First-principles data

[HSE06+SOC] AlAs–In0.25Al0.75As0.3125P0.6875 heterointerface, strained to GaAs (110): conduction band step from AlAs to In0.25Al0.75As0.3125P0.6875 = -0.034 eV, valence band step from In0.25Al0.75As0.3125P0.6875 to AlAs = 0.136 eV, theoretical Eg(AlAs) = 1.969 eV, theoretical Eg(In0.25Al0.75As0.3125P0.6875) = 2.070 eV
[HSE06+SOC] Al0.8125Ga0.1875As0.4375Sb0.5625–AlSb0.375As0.625 heterointerface, strained to InP (001): conduction band step from Al0.8125Ga0.1875As0.4375Sb0.5625 to AlSb0.375As0.625 = -0.191 eV, valence band step from AlSb0.375As0.625 to Al0.8125Ga0.1875As0.4375Sb0.5625 = 0.226 eV, theoretical Eg(Al0.8125Ga0.1875As0.4375Sb0.5625) = 1.488 eV, theoretical Eg(AlAs0.625Sb0.375) = 1.523 eV
[HSE06+SOC] Hg0.375Zn0.625S0.125Te0.875–ZnTe heterointerface, strained to GaSb (110): conduction band step from Hg0.375Zn0.625S0.125Te0.875 to ZnTe = 0.920 eV, valence band step from ZnTe to Hg0.375Zn0.625S0.125Te0.875 = 0.158 eV, theoretical Eg(Hg0.375Zn0.625S0.125Te0.875) = 0.874 eV, theoretical Eg(ZnTe) = 1.953 eV
[HSE06+SOC] Ga0.75In0.25N–Ga0.125Al0.875N heterointerface, strained to GaN (0001): conduction band step from Ga0.75In0.25N to Ga0.125Al0.875N = 1.76 eV, theoretical Eg(In0.25Ga0.75N) = 2.30 eV, theoretical Eg(Al0.875Ga0.125N) = 4.80 eV